First-principles data

Formula & Symmetry & Case & Theory & Result \\
\hline
Ir8LaCa3 & P3m1, No. 156 & - & r²SCAN & plasma energy 3.69 eV; √⟨v_F²⟩ 4.02 ×10⁵ m/s; λ × ρ0 15.1 ×10⁻¹⁶ Ω m²; minimum unscreened plasma frequency 3.50 eV; largest principal value of ωp 4.04 eV; resistivity–mean free path product along the best axis 13.4 ×10⁻¹⁶ Ω m² \\
SiTeS & P2_1/c, No. 14 & - & r2SCAN+rVV10 & mean phonon frequency ⟨ω⟩ for Si atoms 356 1/cm; mean phonon frequency ⟨ω⟩ for Te atoms 99 1/cm; mean phonon frequency ⟨ω⟩ for S atoms 249 1/cm \\
Cu6ZnGe & P-6m2 & - & r²SCAN & density of states at the Fermi energy 0.29 per eV per atom \\
Co4SrBaP8 & P4/mmm, No. 123 & +3% biaxial strain in the (001) plane & PBEsol+DMFT & largest persistent d-electron local moment in the paramagnet 0.209 μ_B; largest instantaneous d-shell magnetic moment 1.375 μ_B; quasiparticle mass renormalization 1.308 \\
ordered Zr0.5Ti0.5O2 & P2/c, No. 13 & - & r²SCAN & Ti NQCC (absolute value) 36.2 MHz; frequency of the uppermost Ti NQR line 7.68 MHz \\
Ba2Pt6ZnAs & C2/m & - & r²SCAN & ρλ along the worst axis 57.7 ×10⁻¹⁶ Ω m² \\
Ir4AgB3 & Pmmm & - & r²SCAN & CIE L* 72; CIELAB red-green coordinate a* 1; b* coordinate in CIELAB colour space -2; CIE 1976 a,b chroma 2 \\
CoMn3 & P4/mmm, No. 123 & - & r²SCAN & manganese 3d occupation number per atom 5.6; centre of gravity of the occupied Mn 3d states with respect to the Fermi energy -3.11 eV; cobalt 3d occupation number per atom 7.9; centre of gravity of the occupied Co 3d states with respect to the Fermi energy -2.17 eV \\